Calculated properties

Task: estimate the DFT-r2SCAN result for the neutral point defect O_{i} in wolframite-type iron vanadate [#13] (simulation box of 24 atoms) (remark: not the ground state).
Answer: total spin moment ms of the cell 20 μ_B and largest on-site spin moment 3.909 μ_B

Task: estimate the rVV10 result for the point defect Er_{Mo} in 2H-molybdenum disulfide (1 of 8 replaced) (remark: doubtful).
Answer: total spin moment ms of the cell 0.938 μ_B and largest on-site spin moment 2.741 μ_B

Q: What does r²SCAN+rVV10 give for Sc substituting for Ta in NiTa2O6 [P42/mnm] (1 in 8)?
A: The total spin moment ms of the cell is 6 μ_B and the largest on-site spin moment is 1.667 μ_B.

Task: estimate the r²SCAN+D3(BJ)-ATM result for the point defect Ag_{Mg} in sodalite-type Mg4P6N12S (Ag doping level: 25%).
Answer: total spin moment ms of the cell 0.998 μ_B and largest on-site spin moment 0.275 μ_B